DFT results

With r2SCAN, we obtain for SrMgAg₄ [No. 216] a R at λ = 450 nm of 51 %, a R at λ = 550 nm of 74 %, a R at λ = 633 nm of 77 % and a R at λ = 650 nm of 77 %.
With r2SCAN, we obtain for TmCr₂Si₂ [No. 139] a R at λ = 450 nm of 40 %, a R at λ = 550 nm of 50 %, a R at λ = 633 nm of 55 % and a R at λ = 650 nm of 54 %.
With r2SCAN, we obtain for Y₃GaS₂ [No. 71] a R at λ = 450 nm of 35 %, a R at λ = 550 nm of 40 %, a R at λ = 633 nm of 43 % and a R at λ = 650 nm of 43 %.
Calculations on Mg₂Ir₂Si₃ [No. 12] with r2SCAN yield a R at λ = 450 nm of 39 %, a R at λ = 550 nm of 40 %, a R at λ = 633 nm of 46 % and a R at λ = 650 nm of 47 %.
Calculations on MgZn [Pnma] with r2SCAN yield a R at λ = 450 nm of 82 %, a R at λ = 550 nm of 81 %, a R at λ = 633 nm of 78 % and a R at λ = 650 nm of 78 %.
Calculations on Y₄Ru₃Cu [No. 123] with r2SCAN yield a R at λ = 450 nm of 44 %, a R at λ = 550 nm of 50 %, a R at λ = 633 nm of 55 % and a R at λ = 650 nm of 56 %.
Calculations on CaAuSn [No. 62] with r2SCAN yield a R at λ = 450 nm of 54 %, a R at λ = 550 nm of 49 %, a R at λ = 633 nm of 47 % and a R at λ = 650 nm of 47 %.
With r2SCAN, we obtain for Ca3LaPt8 [R3m] a R at λ = 450 nm of 51 %, a R at λ = 550 nm of 58 %, a R at λ = 633 nm of 57 % and a R at λ = 650 nm of 58 %.
With r2SCAN, we obtain for Pt₃CuAs₈ [No. 148] a R at λ = 450 nm of 54 %, a R at λ = 550 nm of 51 %, a R at λ = 633 nm of 52 % and a R at λ = 650 nm of 52 %.
Calculations on ScNiRuIn [No. 47] with r2SCAN yield a R at λ = 450 nm of 45 %, a R at λ = 550 nm of 49 %, a R at λ = 633 nm of 55 % and a R at λ = 650 nm of 56 %.
Calculations on RuIr₆Ga [No. 123] with r2SCAN yield a R at λ = 450 nm of 71 %, a R at λ = 550 nm of 74 %, a R at λ = 633 nm of 73 % and a R at λ = 650 nm of 73 %.
With r2SCAN, we obtain for Sr₂Pt₂Al [No. 71] a R at λ = 450 nm of 44 %, a R at λ = 550 nm of 54 %, a R at λ = 633 nm of 54 % and a R at λ = 650 nm of 55 %.
Calculations on CaAg₂As₂ [No. 139] with r2SCAN yield a R at λ = 450 nm of 43 %, a R at λ = 550 nm of 39 %, a R at λ = 633 nm of 41 % and a R at λ = 650 nm of 40 %.
Calculations on YPdCuZn [No. 160] with r2SCAN yield a R at λ = 450 nm of 44 %, a R at λ = 550 nm of 57 %, a R at λ = 633 nm of 68 % and a R at λ = 650 nm of 70 %.
With r2SCAN, we obtain for Ba₂Zn₃Sn [No. 69] a R at λ = 450 nm of 38 %, a R at λ = 550 nm of 40 %, a R at λ = 633 nm of 52 % and a R at λ = 650 nm of 53 %.
With r2SCAN, we obtain for Cu3Au3Al2 [Immm] a R at λ = 450 nm of 46 %, a R at λ = 550 nm of 70 %, a R at λ = 633 nm of 80 % and a R at λ = 650 nm of 81 %.
With r2SCAN, we obtain for Nb₂V₃Ga [No. 166] a R at λ = 450 nm of 55 %, a R at λ = 550 nm of 60 %, a R at λ = 633 nm of 63 % and a R at λ = 650 nm of 62 %.
With r2SCAN, we obtain for La2Ni3Rh [R-3m] a R at λ = 450 nm of 56 %, a R at λ = 550 nm of 52 %, a R at λ = 633 nm of 52 % and a R at λ = 650 nm of 54 %.
Calculations on Ca₂Pd₄As₃P [No. 115] with r2SCAN yield a R at λ = 450 nm of 29 %, a R at λ = 550 nm of 56 %, a R at λ = 633 nm of 66 % and a R at λ = 650 nm of 68 %.
Calculations on SrMg₂Au₂ [No. 139] with r2SCAN yield a R at λ = 450 nm of 71 %, a R at λ = 550 nm of 75 %, a R at λ = 633 nm of 70 % and a R at λ = 650 nm of 69 %.
Calculations on TiNbRhAu [P4mm] with r2SCAN yield a R at λ = 450 nm of 53 %, a R at λ = 550 nm of 58 %, a R at λ = 633 nm of 61 % and a R at λ = 650 nm of 61 %.
With r²SCAN+U, we obtain for Ba2NpRuO6 [Fm-3m] a R at λ = 450 nm of 14 %, a R at λ = 550 nm of 11 %, a R at λ = 633 nm of 6 % and a R at λ = 650 nm of 4 %.
Calculations on Sc₂SeS [No. 160] with r2SCAN yield a R at λ = 450 nm of 20 %, a R at λ = 550 nm of 40 %, a R at λ = 633 nm of 56 % and a R at λ = 650 nm of 59 %.
Calculations on tetragonal Pt₂Si with r2SCAN yield a R at λ = 450 nm of 58 %, a R at λ = 550 nm of 61 %, a R at λ = 633 nm of 64 % and a R at λ = 650 nm of 64 %.